Crystal, Symmetry, Method, Result
Ag2SiSe2S, No. 36, DFT-HSE06, unit cell volume (24 atoms) 568.2 Å³
elpasolite K2LiScF6, Fm-3m, PET-MAD-S 1.6 (machine-learned potential), unit cell volume 534.3 Å³; number of formula units Z 4
CaHgBr2, R-3m, r2SCAN+rVV10, unit cell volume (hexagonal axes) 411.8 Å³; number of formula units Z 3
NbHfTe4, No. 12, r2SCAN+rVV10, unit cell volume (Z = 2) 344.9 Å³